{"compound": "Sc2TiZn", "space_group": "P4/mmm", "method": "DFT (r2SCAN)", "L* value": 76, "a* value": -1, "b* (CIELAB color)": 4, "chroma in the CIE L*a*b* colour space": 4}
{"compound": "CrNbSe4", "space_group": "P2/m", "method": "hybrid DFT (HSE06)", "calculated energy gap [eV]": 0.00}
{"compound": "Ba3AgBiO6", "space_group": "R-3c", "method": "GW (G0W0 from r2SCAN)", "calculated energy gap [eV]": 3.05}
{"compound": "Ag4SF4", "space_group": "C2/m, no. 12", "method": "DFT (r2SCAN)", "L* value": 52, "a* value": 5, "b* (CIELAB color)": 7, "chroma in the CIE L*a*b* colour space": 8}
{"compound": "In2Se", "space_group": "P-3m1", "system": "-0.5% biaxial strain in the (11-20) plane", "method": "HSEsol", "remark": "without LO-TO splitting", "maximum zone-center phonon frequency (no LO-TO splitting) [cm⁻¹]": 131}
{"compound": "sodium lithium manganese hydride Na2LiMnH6", "space_group": "P-3m1, no. 164", "method": "r2SCAN+rVV10", "highest spin moment of any atom [μ_B]": 1.647}
{"compound": "PdAgSbS3", "space_group": "P212121, no. 19", "method": "DFT (r2SCAN)", "average Ag Bader charge [e]": 0.45, "average Pd Bader charge [e]": 0.35, "average Sb Bader charge [e]": 1.21, "average S Bader charge [e]": -0.67}
{"compound": "Ge2As2Te5", "space_group": "P-3m1", "method": "vdW-DF3-opt2", "cell volume per atom [Å³ per atom]": 27.4}
{"compound": "melt-quenched amorphous Se67As18Ge15", "method": "r2SCAN+rVV10", "remark": "a learned potential made the glass; this method failed its lab check; its conductivities tend to be low", "thermal conductivity (Allen-Feldman, 300 K) [W/m·K]": 0.141, "heat diffusivity at 300 K [mm²/s]": 0.108}
{"compound": "intermetallic YAgAl", "space_group": "P-62m, no. 189", "method": "rev-vdW-DF2", "average DOS within approximately ±0.2 eV of the Fermi level [states/eV per atom]": 0.619}
{"compound": "MnNiPdGa", "space_group": "F-43m", "method": "DFT (r2SCAN)", "net magnetization [μB per atom]": 1.14}
{"compound": "intermetallic Ru2MoGa", "space_group": "P4/mmm, no. 123", "method": "DFT (r2SCAN)", "shear modulus [GPa]": 116, "E [GPa]": 305, "Poisson ratio (ν)": 0.31, "ρ [g/cm^3]": 10.9, "bulk modulus −V(∂P/∂V) [GPa]": 265, "universal anisotropy index A^U": 0.75}